First-principles data

cerium(III) bromide (CeBr3) (Cmcm, orthorhombic) by r2SCAN+D3(BJ) -> cell volume 482.5 Å³, number of formula units Z 4
IrNiSi2 (Pmn21) by MACE-MPA-0 (machine-learned potential) -> cell volume 107.6 Å³, number of formula units Z 2
EuInGe2O7 (C2, monoclinic) by r2SCAN -> cell volume (Z = 2) 300.7 Å³
Mg3Rh3Ga (I4mm, tetragonal) by r2SCAN -> cell volume 213.5 Å³, number of formula units Z 2, volume per atom 15.25 Å³
Zr6AuAg (I4/mmm, tetragonal) by PET-OMat-S (machine-learned potential) -> cell volume (16 atoms) 346.7 Å³
CaFe3Ti4O12 (Im-3) by HSE06 -> cell volume 413.2 Å³, number of formula units Z 2